Calculated properties

Within r2SCAN meta-GGA, monoclinic Sb₂Sc₆SeTe₃ in C2/m is found to have an E_hull of 49 meV atom⁻¹, a crystal binding energy relative to isolated atoms of 4.55 eV per atom, a N(EF) of 0.48 per eV per atom, an unrenormalised electronic heat capacity coefficient of 13.7 mJ/(mol K²), a density ρ of 5.47 g/cm3 and a heat of formation with spin-orbit effects included of -1.329 eV per atom.
SrRuGe in P4/nmm was studied in r2SCAN+rVV10, where its E_hull equals 2 meV atom⁻¹, its crystal binding energy relative to isolated atoms equals 4.75 eV per atom, its N(EF) equals 0.24 per eV per atom, its unrenormalised electronic heat capacity coefficient equals 1.71 mJ/(mol K²) and its density ρ equals 6.36 g/cm3.
D019 SnTi₃ was studied in PBEsol+DMFT, where its Sommerfeld coefficient equals 14.960 mJ/(mol K²).
orthorhombic Ba₂Cu₅Zn₅ intermetallic in Pmmm was studied in r2SCAN meta-GGA, where its E_hull equals 86 meV atom⁻¹, its crystal binding energy relative to isolated atoms equals 2.65 eV per atom, its N(EF) equals 0.47 per eV per atom, its unrenormalised electronic heat capacity coefficient equals 13.2 mJ/(mol K²) and its density ρ equals 6.98 g/cm3.
rhombohedral zinc iron chromium oxide Zn₂FeCr₃O₈ in R3̄m was studied in r2SCAN+U, where its vibrational entropy at 50 K equals 8 J/(mol K), its vibrational entropy at 100 K equals 41 J/(mol K), its vibrational entropy at 200 K equals 133 J/(mol K), its vibrational entropy at 298 K equals 224 J/(mol K), its vibrational entropy at 600 K equals 430 J/(mol K) and its vibrational entropy at 1000 K equals 599 J/(mol K).
tetragonal FeCoAl₂ intermetallic in I4/mmm was studied in r2SCAN meta-GGA, where its E_hull equals 25 meV atom⁻¹, its crystal binding energy relative to isolated atoms equals 4.51 eV per atom, its N(EF) equals 0.22 per eV per atom, its unrenormalised electronic heat capacity coefficient equals 2.04 mJ/(mol K²) and its density ρ equals 5.88 g/cm3.
triclinic O₁₂S₃V in P1̄ was studied in r2SCAN+rVV10, where its constant-volume heat capacity at 50 K equals 51 J/(mol K), its constant-volume heat capacity at 100 K equals 114 J/(mol K), its constant-volume heat capacity at 200 K equals 202 J/(mol K), its constant-volume heat capacity at 298 K equals 258 J/(mol K), its constant-volume heat capacity at 600 K equals 341 J/(mol K) and its constant-volume heat capacity at 1000 K equals 374 J/(mol K).
trigonal magnesium zinc oxide MgZnO₂ in P3m1 was studied in r2SCAN meta-GGA, where its constant-volume heat capacity at 50 K equals 10.4 J/(mol K), its constant-volume heat capacity at 100 K equals 30.4 J/(mol K), its constant-volume heat capacity at 200 K equals 61.6 J/(mol K), its constant-volume heat capacity at 298 K equals 77.6 J/(mol K), its constant-volume heat capacity at 600 K equals 93.2 J/(mol K) and its constant-volume heat capacity at 1000 K equals 97.2 J/(mol K).
tetragonal CrNiIr₆ intermetallic in P4/mmm was studied in r2SCAN meta-GGA, where its E_hull equals 40 meV atom⁻¹, its crystal binding energy relative to isolated atoms equals 6.46 eV per atom, its N(EF) equals 0.80 per eV per atom, its unrenormalised electronic heat capacity coefficient equals 15.12 mJ/(mol K²), its density ρ equals 19.23 g/cm3 and its heat of formation with spin-orbit effects included equals -0.105 eV per atom.
orthorhombic Sr₆Ga₂Al intermetallic in Immm was studied in r2SCAN meta-GGA, where its E_hull equals 48 meV atom⁻¹, its crystal binding energy relative to isolated atoms equals 2.47 eV per atom, its N(EF) equals 0.73 per eV per atom, its unrenormalised electronic heat capacity coefficient equals 15.48 mJ/(mol K²) and its density ρ equals 3.35 g/cm3.
hexagonal Mg₃NiPt₂In₃ intermetallic in P6̄2m was studied in r2SCAN meta-GGA, where its E_hull equals 52 meV atom⁻¹, its crystal binding energy relative to isolated atoms equals 3.66 eV per atom, its N(EF) equals 0.30 per eV per atom, its unrenormalised electronic heat capacity coefficient equals 6.48 mJ/(mol K²), its density ρ equals 8.91 g/cm3 and its heat of formation with spin-orbit effects included equals -0.498 eV per atom.
Within r2SCAN meta-GGA, hexagonal chromium arsenide Cr₂As in P6̄2m is found to have an E_hull of 89 meV atom⁻¹, a crystal binding energy relative to isolated atoms of 3.46 eV per atom, a N(EF) of 0.39 per eV per atom, an unrenormalised electronic heat capacity coefficient of 2.79 mJ/(mol K²) and a density ρ of 6.50 g/cm3. When Cr2As (tetragonal, P4/nmm) is measured, the density is 7.04 g/cm³ (298 K).
The (110) surface of Ti4Al5 in I4/mmm (6.1 Å film) was studied in PBEsol+DMFT, where its Sommerfeld coefficient equals 38.466 mJ/(mol K²).
monoclinic thallium copper manganese telluride Tl₂Cu₂MnTe₄ in C2/m was studied in r2SCAN+rVV10, where its E_hull equals 10 meV atom⁻¹, its crystal binding energy relative to isolated atoms equals 3.22 eV per atom, its N(EF) equals 0.43 per eV per atom, its unrenormalised electronic heat capacity coefficient equals 9.09 mJ/(mol K²), its density ρ equals 7.76 g/cm3 and its heat of formation with spin-orbit effects included equals -0.261 eV per atom.
Within r2SCAN meta-GGA, SrCmN2 in R-3m is found to have an E_hull of 25 meV atom⁻¹, a crystal binding energy relative to isolated atoms of 4.89 eV per atom, a N(EF) of 0.48 per eV per atom, an unrenormalised electronic heat capacity coefficient of 1.35 ×10⁻⁴ k_B/K per atom, a density ρ of 9.00 g/cm3 and a net magnetic moment of 6 μB per formula unit.
orthorhombic lanthanum manganese nitride La₃Mn₂N₅ in Immm was studied in r2SCAN meta-GGA, where its E_hull equals 36 meV atom⁻¹, its crystal binding energy relative to isolated atoms equals 5.41 eV per atom, its N(EF) equals 0.18 per eV per atom, its unrenormalised electronic heat capacity coefficient equals 4.2 mJ/(mol K²) and its density ρ equals 6.78 g/cm3.
monoclinic O₆RuTe₂ in P2₁/c was studied in r2SCAN meta-GGA, where its constant-volume heat capacity at 50 K equals 37.8 J/(mol K), its constant-volume heat capacity at 100 K equals 77.4 J/(mol K), its constant-volume heat capacity at 200 K equals 135.0 J/(mol K), its constant-volume heat capacity at 298 K equals 169.2 J/(mol K), its constant-volume heat capacity at 600 K equals 207.0 J/(mol K) and its constant-volume heat capacity at 1000 K equals 217.8 J/(mol K).
orthorhombic B₄CY₂ in Immm was studied in r2SCAN meta-GGA, where its E_hull equals 0.0 meV atom⁻¹, its crystal binding energy relative to isolated atoms equals 6.45 eV per atom, its N(EF) equals 0.22 per eV per atom, its unrenormalised electronic heat capacity coefficient equals 3.64 mJ/(mol K²) and its density ρ equals 4.75 g/cm3.
Within PBEsol+DMFT, orthorhombic Ni₂AuSn intermetallic in Ama2 (at p = 4 GPa) is found to have a Sommerfeld coefficient of 9.180 mJ/(mol K²).
Within r2SCAN meta-GGA, orthorhombic lead zirconium titanium oxide Pb₃ZrTi₂O₉ in Pmm2 is found to have a constant-volume heat capacity at 50 K of 80 J/(mol K), a constant-volume heat capacity at 100 K of 159 J/(mol K), a constant-volume heat capacity at 200 K of 258 J/(mol K), a constant-volume heat capacity at 298 K of 306 J/(mol K), a constant-volume heat capacity at 600 K of 352 J/(mol K) and a constant-volume heat capacity at 1000 K of 366 J/(mol K).
Within r2SCAN+rVV10, orthorhombic AsSbSnZn in I2₁2₁2₁ is found to have a constant-volume heat capacity at 50 K of 37.6 J/(mol K), a constant-volume heat capacity at 100 K of 69.6 J/(mol K), a constant-volume heat capacity at 200 K of 90.0 J/(mol K), a constant-volume heat capacity at 298 K of 95.2 J/(mol K), a constant-volume heat capacity at 600 K of 98.8 J/(mol K) and a constant-volume heat capacity at 1000 K of 99.2 J/(mol K).
orthorhombic Co₂PtCu₂ intermetallic in Cmmm (double counting: fixed, bands: r2scan, kelvin: 600) was studied in r2SCAN+DMFT at 600 K with a fixed double counting, where its percentage of magnetic-ion-derived states at the poorer edge of the DMFT gap Eg, reported as 0 if Eg is zero or set by a wide band equals 0.00 % and its electronic heat capacity coefficient by DMFT equals 41.5 mJ/(mol K²).
Within r2SCAN meta-GGA, tetragonal barium platinum gallium silicide Ba₂Pt₄Ga₃Si in P4̄m2 is found to have an E_hull of 86 meV atom⁻¹, a crystal binding energy relative to isolated atoms of 4.86 eV per atom, a N(EF) of 0.54 per eV per atom, an unrenormalised electronic heat capacity coefficient of 12.7 mJ/(mol K²), a density ρ of 10.38 g/cm3 and a heat of formation with spin-orbit effects included of -0.838 eV per atom.
monoclinic Ti₈Co₆PdPt intermetallic in P2/m was studied in PBEsol+DMFT, where its Sommerfeld coefficient equals 85.63 mJ/(mol K²).